Computed values

r²SCAN predicts that NaTbMo2O8 in I-4, no. 82 (remark: 4f moments left out) has a total magnetic moment per formula unit of 0.00 μB. r2SCAN+D3(BJ) gives MgMnSi in P4/nmm, no. 129 (remark: not the ground state) a total magnetic moment per formula unit of 2.38 μB. r²SCAN predicts that TiMo2B2 in P4/mbm, no. 127 has a total magnetic moment per formula unit of 0.00 μB. r2SCAN+rVV10 gives Mg2Ti2Se5 in P1, no. 1 (remark: the magnetic order is undecided) a total magnetic moment per formula unit of 1.00 μB. r²SCAN gives hexagonal YPdAl in P-62m a total magnetic moment per formula unit of 0.00 μB. r2SCAN+rVV10 gives Rb3Sc2UTe6 in C2/m, no. 12 a total magnetic moment per formula unit of 3.0 μB. r2SCAN+U predicts that CsCrZrF7 in Amm2, no. 38 has a total magnetic moment per formula unit of 0.00 μB. r2SCAN+U+rVV10 gives FeScSb2O6 in Pc, no. 7 a total magnetic moment per formula unit of 0.00 μB. r2SCAN+D4 gives GaSe4Cl3 in P1 a total magnetic moment per formula unit of 0.00 μB. r²SCAN gives Ba2Rh5B4 in C2/m a total magnetic moment per formula unit of 0.00 μB. r²SCAN gives Co2Ru in Fd-3m, no. 227 a total magnetic moment per formula unit of 5.5 μB. LDA (VWN) predicts that L10 CoPt in P4/mmm has a total magnetic moment per formula unit of 2.13 μB. r²SCAN predicts that Na6Si2O7 in P-1 has a total magnetic moment per formula unit of 0.00 μB. r2SCAN+rVV10 gives V7SbO20 in P4/n, no. 85 a total magnetic moment per formula unit of 0.00 μB. r²SCAN predicts that Ca2C3 in I-43d has a total magnetic moment per formula unit of 0.00 μB. GGA-PBEsol predicts that Mn2SSe in C2/m, no. 12 has a total magnetic moment per formula unit of 0.00 μB. r²SCAN predicts that Cd2Co3O8 in R-3m, no. 166 (remark: the magnetic order is undecided) has a total magnetic moment per formula unit of 3.00 μB. r2SCAN+rVV10 gives SnGe2O6 in P42/mnm, no. 136 a total magnetic moment per formula unit of 0.00 μB. r²SCAN gives Mo3Be in Pm-3n a total magnetic moment per formula unit of 0.00 μB. r2SCAN+rVV10 gives Ca2Hg5In in Amm2, no. 38 a total magnetic moment per formula unit of 0.00 μB. r²SCAN predicts that W3Co2C in P4132 has a total magnetic moment per formula unit of 3.22 μB. HSE gives CeSn7O16 in Fmmm, no. 69 a total magnetic moment per formula unit of 0.00 μB. r²SCAN gives Ca5Al2Sb6 in Pbam, no. 55 a total magnetic moment per formula unit of 0.00 μB. r²SCAN gives CsVN2 in Cmce, no. 64 a total magnetic moment per formula unit of 0.00 μB. r²SCAN predicts that PbMg2O4 in P4122, no. 91 has a total magnetic moment per formula unit of 0.00 μB. optB86b-vdW+U gives Gd4BiSbS4 in P4/mmm, no. 123 (remark: another spin order may be lower) a total magnetic moment per formula unit of 28.05 μB. r²SCAN predicts that CuSi2P2 in P1, no. 1 has a total magnetic moment per formula unit of 0.00 μB. r²SCAN gives Sr4YbS5 in I4/m, no. 87 a total magnetic moment per formula unit of 0.00 μB. r²SCAN gives MnCo6Al5 in Cmmm, no. 65 a total magnetic moment per formula unit of 0.00 μB. HSE predicts that BeGe4O9 in P63, no. 173 has a total magnetic moment per formula unit of 0.00 μB. GGA-PBEsol gives Co2Pt2IrAl in P4mm, no. 99 (remark: another spin order may be lower) a total magnetic moment per formula unit of 3.42 μB. GGA-PBE gives KTiHf2O6 in C2/m, no. 12 (remark: another spin order may be lower) a total magnetic moment per formula unit of 1.0 μB.